Calculations on orthorhombic CdS in No. 59 with r²SCAN+rVV10 yield an electrons per atom (filled shells, Cd 4d) of 10, a band centre from the valence band top (filled shells, Cd 4d) of -7.59 eV, an electrons per atom (filled shells, S 3p) of 5.2 and a band centre from the valence band top (filled shells, S 3p) of -1.92 eV.
Calculations on tetragonal HfWAl6 in No. 123 with r2SCAN meta-GGA yield an electrons per atom (filled shells, Hf 5d) of 3.7, a band centre from the Fermi level (filled shells, Hf 5d) of -2.42 eV, an electrons per atom (filled shells, W 5d) of 5.4, a band centre from the Fermi level (filled shells, W 5d) of -2.81 eV, an electrons per atom (filled shells, Al 3p) of 2.1 and a band centre from the Fermi level (filled shells, Al 3p) of -4.28 eV.
Calculations on Ti6NiGa2 in P-62m with r2SCAN meta-GGA yield an electrons per atom (filled shells, Ga 4p) of 2.7 and a band centre from the Fermi level (filled shells, Ga 4p) of -2.27 eV.
With r2SCAN meta-GGA, we obtain for hexagonal TiCr6P4 in No. 187 an electrons per atom (filled shells, Ti 3d) of 2.9, a band centre from the Fermi level (filled shells, Ti 3d) of -2.54 eV, an electrons per atom (filled shells, Cr 3d) of 5.3, a band centre from the Fermi level (filled shells, Cr 3d) of -2.31 eV, an electrons per atom (filled shells, P 3p) of 3.7 and a band centre from the Fermi level (filled shells, P 3p) of -4.94 eV.
With r2SCAN meta-GGA, we obtain for monoclinic LaAlGeO5 in No. 15 an electrons per atom (filled shells, Ge 4s) of 0.5, a band centre from the valence band top (filled shells, Ge 4s) of -7.47 eV, an electrons per atom (filled shells, Ge 4p) of 1.0, a band centre from the valence band top (filled shells, Ge 4p) of -4.44 eV, an electrons per atom (filled shells, O 2p) of 5.0 and a band centre from the valence band top (filled shells, O 2p) of -2.54 eV.
Calculations on LaY2Pd2AgIn3 in Amm2 with r2SCAN meta-GGA yield an electrons per atom (filled shells, In 5p) of 2.3 and a band centre from the Fermi level (filled shells, In 5p) of -2.20 eV.
With r²SCAN+U+rVV10, we obtain for hexagonal RbVCl3 in No. 194 an electrons per atom (filled shells, Rb 4p) of 6.0, a band centre from the valence band top (filled shells, Rb 4p) of -10.73 eV, an electrons per atom (filled shells, V 3d) of 3.7, a band centre from the valence band top (filled shells, V 3d) of -1.04 eV, an electrons per atom (filled shells, Cl 3p) of 5.6 and a band centre from the valence band top (filled shells, Cl 3p) of -3.65 eV.
With r2SCAN meta-GGA, we obtain for rhombohedral Y8As4PS3 in No. 166 an electrons per atom (filled shells, Y 4d) of 2.0, an electrons per atom (filled shells, As 4s) of 1.5, a band centre from the Fermi level (filled shells, As 4s) of -11.32 eV, an electrons per atom (filled shells, As 4p) of 4.0, a band centre from the Fermi level (filled shells, As 4p) of -3.18 eV and an electrons per atom (filled shells, P 3p) of 4.0.
Calculations on TlRu(SO4)2 in C2/m with r2SCAN meta-GGA yield an electrons per atom (filled shells, Tl 6s) of 2.0, a band centre from the valence band top (filled shells, Tl 6s) of -3.60 eV, an electrons per atom (filled shells, Tl 6p) of 0.4, a band centre from the valence band top (filled shells, Tl 6p) of -5.59 eV, an electrons per atom (filled shells, Ru 4d) of 6.2 and a band centre from the valence band top (filled shells, Ru 4d) of -2.29 eV.
With r²SCAN+rVV10, we obtain for triclinic CsPaH2Cl8 in No. 2 an electrons per atom (filled shells, Cs 5p) of 6.0, a band centre from the valence band top (filled shells, Cs 5p) of -5.66 eV, an electrons per atom (filled shells, Pa 6d) of 2.5, an electrons per atom (filled shells, Pa 5f) of 1.6, a band centre from the valence band top (filled shells, Pa 5f) of -0.93 eV and an electrons per atom (filled shells, H 1s) of 0.4.
With r2SCAN meta-GGA, we obtain for cubic Y4PdIn12 in No. 229 an electrons per atom (filled shells, Y 4d) of 2.2, a band centre from the Fermi level (filled shells, Y 4d) of -2.26 eV, an electrons per atom (filled shells, Pd 4d) of 9.3, a band centre from the Fermi level (filled shells, Pd 4d) of -3.81 eV, an electrons per atom (filled shells, In 5s) of 1.1 and a band centre from the Fermi level (filled shells, In 5s) of -5.79 eV.
With r2SCAN meta-GGA, we obtain for hexagonal Y3Mg3IrCuGa in No. 174 an electrons per atom (filled shells, Y 4d) of 2.3, a band centre from the Fermi level (filled shells, Y 4d) of -1.95 eV, an electrons per atom (filled shells, Ir 5d) of 8.2, a band centre from the Fermi level (filled shells, Ir 5d) of -2.53 eV, an electrons per atom (filled shells, Cu 3d) of 9.8 and a band centre from the Fermi level (filled shells, Cu 3d) of -3.15 eV.
Calculations on hexagonal AgS in No. 194 with r2SCAN meta-GGA yield an electrons per atom (filled shells, Ag 4d) of 9.8, a band centre from the Fermi level (filled shells, Ag 4d) of -3.77 eV, an electrons per atom (filled shells, S 3p) of 4.6 and a band centre from the Fermi level (filled shells, S 3p) of -3.74 eV.
Calculations on monoclinic Sr5Pd2Bi5 in No. 12 with r²SCAN+rVV10 yield an electrons per atom (filled shells, Pd 4d) of 9.6, a band centre from the Fermi level (filled shells, Pd 4d) of -2.49 eV, an electrons per atom (filled shells, Bi 6s) of 1.8, a band centre from the Fermi level (filled shells, Bi 6s) of -10.60 eV, an electrons per atom (filled shells, Bi 6p) of 4.2 and a band centre from the Fermi level (filled shells, Bi 6p) of -2.04 eV.
With r2SCAN meta-GGA, we obtain for HfTiZnAl in P4mm an electrons per atom (filled shells, Al 3p) of 2.4 and a band centre from the Fermi level (filled shells, Al 3p) of -3.09 eV.
Calculations on monoclinic Sr3Ce2ThAs6 in No. 12 with r²SCAN+rVV10 yield an electrons per atom (filled shells, As 4s) of 1.6, a band centre from the valence band top (filled shells, As 4s) of -9.28 eV, an electrons per atom (filled shells, As 4p) of 4.1 and a band centre from the valence band top (filled shells, As 4p) of -1.24 eV.
Calculations on tetragonal LaCoCuGa2 in No. 129 with r2SCAN meta-GGA yield an electrons per atom (filled shells, Cu 3d) of 9.7, a band centre from the Fermi level (filled shells, Cu 3d) of -3.12 eV, an electrons per atom (filled shells, Ga 4s) of 1.2, a band centre from the Fermi level (filled shells, Ga 4s) of -6.47 eV, an electrons per atom (filled shells, Ga 4p) of 2.4 and a band centre from the Fermi level (filled shells, Ga 4p) of -2.56 eV.
With r²SCAN+rVV10, we obtain for triclinic C16H11BrN2O3 in No. 2 an electrons per atom (filled shells, N 2p) of 2.7, a band centre from the valence band top (filled shells, N 2p) of -5.43 eV, an electrons per atom (filled shells, Br 4p) of 5.0 and a band centre from the valence band top (filled shells, Br 4p) of -2.71 eV.
With r2SCAN meta-GGA, we obtain for monoclinic Na2CdSi2S6 in No. 9 an electrons per atom (filled shells, Cd 4d) of 10, a band centre from the valence band top (filled shells, Cd 4d) of -7.40 eV, an electrons per atom (filled shells, Si 3p) of 2.2, an electrons per atom (filled shells, S 3p) of 4.8 and a band centre from the valence band top (filled shells, S 3p) of -2.00 eV.
With r2SCAN meta-GGA, we obtain for cubic Y4RuAl12 in No. 229 an electrons per atom (filled shells, Y 4d) of 2.5, a band centre from the Fermi level (filled shells, Y 4d) of -2.31 eV, an electrons per atom (filled shells, Ru 4d) of 7.8, a band centre from the Fermi level (filled shells, Ru 4d) of -2.36 eV, an electrons per atom (filled shells, Al 3p) of 2.1 and a band centre from the Fermi level (filled shells, Al 3p) of -3.05 eV.
Calculations on orthorhombic Sr2Pd4Zn5 in No. 69 with r2SCAN meta-GGA yield an electrons per atom (filled shells, Pd 4d) of 9.6, a band centre from the Fermi level (filled shells, Pd 4d) of -3.07 eV, an electrons per atom (filled shells, Zn 3d) of 10 and a band centre from the Fermi level (filled shells, Zn 3d) of -7.45 eV.
With r²SCAN+rVV10, we obtain for hexagonal RbSnP in No. 186 an electrons per atom (filled shells, Rb 4p) of 6.0, a band centre from the valence band top (filled shells, Rb 4p) of -12.23 eV, an electrons per atom (filled shells, Sn 5s) of 1.6, a band centre from the valence band top (filled shells, Sn 5s) of -6.65 eV, an electrons per atom (filled shells, Sn 5p) of 2.4 and an electrons per atom (filled shells, P 3p) of 3.9.
Calculations on rhombohedral LaMgAu4Zn2 in No. 166 with r2SCAN meta-GGA yield an electrons per atom (filled shells, Zn 3d) of 10 and a band centre from the Fermi level (filled shells, Zn 3d) of -7.59 eV.
With r²SCAN+U, we obtain for CaFe3Ti4O12 in Im-3 an electrons per atom (filled shells, Fe 3d) of 6.1, a band centre from the valence band top (filled shells, Fe 3d) of -3.47 eV, an electrons per atom (filled shells, Ti 3d) of 1.9, a band centre from the valence band top (filled shells, Ti 3d) of -4.58 eV, an electrons per atom (filled shells, O 2p) of 5.0 and a band centre from the valence band top (filled shells, O 2p) of -3.75 eV.